Simulation summary

NaMn2AsO6 [R3] by HSE06 → maximum absolute site-projected moment within Mn spheres 4.17 μB
Rb2LiVS4 [Fddd] by r2SCAN+rVV10 → ΔHf -1.38 eV atom⁻¹
Ru4Si3 [Pnma], absolute temperature 600 K by r2SCAN (remark: metallic, and in good metals electrons carry most of the heat; the lattice part leaves out scattering by electrons, so may be too high) → κL 2.0 W m⁻¹ K⁻¹, lattice thermal conductivity κ_pure of isotopically pure material 2.0 W m⁻¹ K⁻¹, κ_lat (grain size 100 nm) 1.8 W m⁻¹ K⁻¹, lattice thermal diffusivity 0.63 mm²/s, CV 3.16 MJ/(m³ K), heat-capacity-weighted mean anharmonic linewidth relative to frequency (%) 5.3
CoIr2Ge4 [C2/m] by r2SCAN → bare plasma frequency ωpl 4.14 eV, rms band velocity at the Fermi level 4.80 ×10⁵ m/s, resistivity–mean free path product (ρλ) 15.0 ×10⁻¹⁶ Ω m², lowest plasma frequency ωp 2.73 eV, largest principal value of ωp 5.70 eV, product of bulk resistivity and mean free path (ρ0λ) along the optimal axis 8.65 ×10⁻¹⁶ Ω m²